MgSb₂ [P2₁/m] by DFT (LDA) -> cell volume (Z = 2) 154.1 Å³, volume per atom 25.69 Å³
Hf₂Fe₉Ge₄Si₂ [R3̄m] by DFT-r2SCAN -> cell volume (hexagonal axes) 683.4 Å³, number of formula units Z 3, volume per atom 13.40 Å³
FeCoB [Ima2] by DFT-PBEsol -> cell volume (Z = 4) 103.6 Å³
In₂V₂O₇ [Fd3̄m] by DFT-r2SCAN -> cell volume 952.2 Å³, number of atoms in the cell 88
Nb₃Pt₂ [I4/mmm] by SOGGA -> cell volume 164.8 Å³, number of atoms in the cell 10
CuGeF₆ [P1̄] by r2SCAN+U -> cell volume 92.88 Å³, number of formula units Z 1
PaWBeB [P212121] by DFT-r2SCAN -> cell volume 223.8 Å³, number of formula units Z 4, volume per atom 13.99 Å³
HPbSeBr [C2/m] by rVV10 -> cell volume (16 atoms) 418.2 Å³
Ta₅Mo₂ [R3̄m] by PET-OMat-S (machine-learned potential) -> cell volume (hexagonal axes) 366.4 Å³, number of formula units Z 3
TiHfCN [P4/mmm] by DFT-PBE -> cell volume 44.23 Å³, number of formula units Z 1
W₅B₂₁ [P6₃/m] by r2SCAN, at 300 K with vibrations -> cell volume (Z = 2) 446.7 Å³
potassium tetraborate [P1̄] by rVV10 -> cell volume 624.0 Å³, number of formula units Z 4
ZrAl₂Ge [P4/mmm] by DFT-r2SCAN -> cell volume 69.32 Å³, number of atoms in the cell 4
Ti₄CuRh [P4/mmm] by DFT-r2SCAN -> cell volume (6 atoms) 92.03 Å³, volume per atom 15.34 Å³
ZrGe₈Si₃Se₂₄ [C2] by r2SCAN+rVV10 -> cell volume 1948 Å³, number of formula units Z 2, volume per atom 27.06 Å³
Sc2O3 [P-3m1] by DFT-PBE -> cell volume (Z = 1) 56.05 Å³, volume per atom 11.21 Å³
Pd5Cu2Ag [I4/mmm] by DFT-r2SCAN -> cell volume 230.2 Å³, number of atoms in the cell 16
YScTl₂Te₄ [P2/m] by PET-OMAD-S (machine-learned potential) -> cell volume 251.9 Å³, number of atoms in the cell 8
Fr₂RbBiH₂F₄ [I4/mmm] by HSE12 -> cell volume (20 atoms) 486.8 Å³
CrNi₉Ge₂ [P4/mmm] by DFT-r2SCAN -> cell volume 131.9 Å³, number of atoms in the cell 12
NaPdSn [Pnma] by DFT-r2SCAN -> cell volume 261.0 Å³, number of atoms in the cell 12
Na₃In₃P₂ [Pmmm] by MACE-MPA-0 (machine-learned potential) -> cell volume (Z = 1) 258.5 Å³
Li4Ce3Ge4 [Immm] by DFT-r2SCAN -> cell volume (Z = 2) 450.8 Å³
Mg2SbH [P4/nmm] by DFT (LDA) -> cell volume 136.7 Å³, number of atoms in the cell 8, volume per atom 17.09 Å³
rock-salt TiC [Fm-3m] by DFT-PBEsol -> cell volume 79.15 Å³, number of formula units Z 4
Hf₂SnN [R3̄m] by DFT-PBEsol -> cell volume (hexagonal axes, Z = 3) 197.7 Å³
In3AlN4 [Cm] by MACE-MPA-0 (machine-learned potential) -> cell volume 233.6 Å³, number of formula units Z 2, volume per atom 14.60 Å³
KCsS [P6₃/mmc] by MACE-MPA-0 (machine-learned potential) -> cell volume (6 atoms) 214.8 Å³
BaAuGaSn₂ [I4mm] by WC -> cell volume (Z = 2) 258.7 Å³, volume per atom 25.87 Å³
MgSc₂Fe [P4/mmm] by DFT (LDA) -> cell volume 72.27 Å³, number of atoms in the cell 4
Mn2NiAl3 [P4/mmm] by DFT-PBEsol -> cell volume (6 atoms) 74.07 Å³
KBCH₆ [R3m] by DFT-r2SCAN -> cell volume (hexagonal axes) 319.1 Å³, number of formula units Z 3, volume per atom 11.82 Å³